Calculated properties

Si4C (I41/amd)
functional: r2SCAN+D3(BJ)-ATM
V/N: 15.6 Å3/atom

amorphous Li2O-doped SiO2 (7 mol% Li2O)
functional: r2SCAN with HSE06's shift
remark: a learned potential made the glass
calculated Tauc band gap: 7.467 eV
refractive index at 633 nm: 1.483

monoclinic Al2InBiSe6 (C2/c, No. 15)
functional: r2SCAN with spin–orbit coupling
energy separation of the spin-split valence bands: 0.00 meV
spin-splitting parameter α of the valence band: 0.00 eV Å
CB spin splitting: 0.00 meV
conduction-band spin-splitting constant α: 0.00 eV Å

Pd3Te8 (R-3), neutral Pd vacancy, 33-atom cell, Pd-rich
functional: PET-OMAD-S (machine-learned potential)
defect formation energy: 1.41 eV

tetragonal BiRu2Y5 (I4/mcm, No. 140)
functional: r2SCAN meta-GGA
mean atoms-in-molecules (AIM) basin volume for Y: 19.1 Å³
mean atoms-in-molecules (AIM) basin volume for Ru: 32.9 Å³
mean atoms-in-molecules (AIM) basin volume for Bi: 45.2 Å³

cubic Cu7Mn (Fm-3m, No. 225)
functional: r2SCAN+DMFT at 600 K with a fixed double counting
magnetic-ion share of the DMFT DOS at the gap edge where that share is smaller (0 if gapless or if a wide band sets the gap): 0.00 %
mean persistent Mn moment (DMFT): 3.46 μ_B

tetragonal Al16Pt3Sc4 (P4/mmm, No. 123)
functional: r2SCAN meta-GGA
absorptive part of the interband relative permittivity at 0.5 eV: 32
absorptive part of the interband relative permittivity at 0.75 eV: 32
absorptive part of the interband relative permittivity at 1 eV: 32
absorptive part of the interband relative permittivity at 1.25 eV: 32
absorptive part of the interband relative permittivity at 1.5 eV: 32
absorptive part of the interband relative permittivity at 2 eV: 25

monoclinic Bi2SmTl3Se6 (C2/m, No. 12)
functional: r2SCAN+rVV10
electron density-of-states effective mass: 0.26 m_e
conduction band effective density of states Nc at room temperature: 3.3e+18 cm^-3
spacing of the two lowest CBs: 0.77 eV
effective mass of holes: 0.84 m_e
effective hole mass for density of states calculations: 1.0 m_e
effective DOS Nv (T = 300 K): 2.6e+19 cm^-3

antifluorite ReK2Cl6
functional: r2SCAN+rVV10
maximum local spin magnetic moment μ_spin within a sphere: 1.81 μ_B
measured: ordered moment 2.7 μB (for Re, neutron diffraction)

tetragonal VLi2F6 (P4_2/mnm, No. 136), temperature: 300, mass of: Li, mass: 100.0
functional: Boltzmann equation in r2SCAN+U, with Li's mass set to 100
remark: without scattering by spins
κl,avg (300 K, BTE, r2SCAN+U, mass of one element modified): 1.47 W m-1 K-1
largest eigenvalue of the κl tensor at room temperature (Peierls–Boltzmann equation, r2SCAN+U, mass of one species rescaled): 1.56 W m-1 K-1
smallest principal value of the lattice thermal conductivity tensor at room temperature from the Boltzmann transport equation with r²SCAN+U and a modified mass for one element: 1.28 W m-1 K-1
lattice thermal conductivity anisotropy ratio κ_max/κ_min at room temperature (BTE, r2SCAN+U, one element's mass changed): 1.22
mean lattice thermal conductivity κl at room temperature with all elements monoisotopic and one assigned a different mass (Boltzmann transport, r2SCAN with a Hubbard U): 1.48 W m-1 K-1
a-axis lattice thermal conductivity at room temperature (BTE, r2SCAN+U, atomic mass of one element modified): 1.56 W m-1 K-1

tetragonal Pt4Rh4Nb (I4/mmm, No. 139)
functional: r2SCAN meta-GGA
real dielectric function ε1(633 nm): -8.8
imaginary dielectric function ε2(633 nm): 33

TiVSi2As2 (P4mm)
functional: r2SCAN meta-GGA
bulk resistivity times mean free path along the axis where the product is largest: 53.3 ×10⁻¹⁶ Ω m²